DFT results

When C8H22N8NiO10 (space group P-1) is calculated with r²SCAN+rVV10, the magnetisation is 0.060 T. When La3Pd3Ga8 (space group Immm) is calculated with r2SCAN meta-GGA, the resistivity times mean free path along worst axis is 31.6 ×10⁻¹⁶ Ω m². When Rb3LiTh2S6 (space group C2/m) is calculated with r²SCAN+rVV10, the nearest neighbours (Th–S) is 2.80 Å, the nearest neighbours (Li–S) is 2.88 Å and the nearest neighbours (Rb–S) is 3.28 Å. We ran HSE06 hybrid DFT on Cu3POSe3 (space group Cm) and found that its computed least direct gap is 1.74 eV, its computed band gap with spin-orbit coupling is 1.39 eV, its density is 5.09 g/cm³ and its energy above competing phases is 95 meV/atom. When RhPd3 (space group Pm-3m) is calculated with r2SCAN meta-GGA, the permittivity at 633 nm (ε1) is -20 and the permittivity at 633 nm (ε2) is 23. When Ta4CoBe (space group P4/mcc) is calculated with r2SCAN meta-GGA, the shear modulus is 97 GPa and the Young's modulus is 253 GPa. We ran r2SCAN meta-GGA on ZrCoIn5 (space group P4/mmm) and found that its bulk modulus is 92 GPa. When an arsenic-for-sulfur substitution (site 2 of 2) in MgCu2SiS3Se (space group Cm) (1-in-12 replacement) is calculated with HSE06 hybrid DFT, the substitution energy is 2.5 eV. We ran DFT (PBEsol) on Cr2InB2 (space group Cmmm) (+1.5% [010] uniaxial strain) and found that its lowest optical phonon at the zone centre (negative if imaginary) is 108.2 cm⁻¹. We ran DD-RSH-CAM on the oxygen self-interstitial in BaSi2O5 (space group C2/c) and found that its transition level above valence band (+2/+1) is 1.95 eV, its transition level below conduction band (+2/+1) is 7.17 eV, its transition level above valence band (+1/0) is 3.13 eV, its transition level below conduction band (+1/0) is 5.99 eV, its transition level above valence band (0/-1) is 5.01 eV and its transition level below conduction band (0/-1) is 4.12 eV. We ran r2SCAN meta-GGA on Mg3RhAu2Ga3 (space group P-62m) and found that its interband ε2 (3 eV) is 16 and its interband ε2 (5 eV) is 5.1. We ran r2SCAN meta-GGA on Fr3AmF8 (space group I4/mmm) and found that its site moments (Am) is 3.83 μB. We ran PBE0 on Ba4Zr3S10 (space group I4/mmm) (-3% uniaxial strain along [110]) and found that its computed smallest direct gap is 2.045 eV, its energy relative to the unstrained cell is 6.775 meV/atom and its uniaxial stress, positive in tension is -2.774 GPa. We ran r2SCAN meta-GGA on a (0001)-oriented surface of Co2Ir3 (space group R-3m) and found that its adsorption energy of F by r2SCAN is 0.51 eV. When the Te 3d photoelectron line of tetradymite (Bi2Te2S) (space group R-3m) (reference: NiTe2, in space group 164) is calculated with r2SCAN meta-GGA, the binding energy from the valence band top is 572.08 eV, the binding energy shift is -0.54 eV, the initial state part of the shift is -0.99 eV and the screening part of the shift is 0.45 eV. When the (212) surface of Pd13Si2 (space group P-1) is calculated with r2SCAN meta-GGA, the work function is 5.0 eV.